Crystal & Symmetry & Theory & Result \\
\hline
ordered Mg₀.₂₅Zn₀.₇₅S & No. 121 & DFT (r2SCAN) & NLO coefficient d_powder 5.79 pm/V; largest nonlinear optical coefficient d with fundamental and second harmonic polarised in the same direction 7.91 pm/V; Miller's delta 0.094 pm/V \\
thallium protactinium sulfide Tl₅PaS₄ & No. 12 & r2SCAN+rVV10 & magnetic moment per atom 0.0 μB/atom \\